Within r2SCAN, MgIrZnSi in P63mc is found to have an absorptive part of the interband relative permittivity at 3 eV of 12 and an absorptive part of the interband relative permittivity at 5 eV of 10.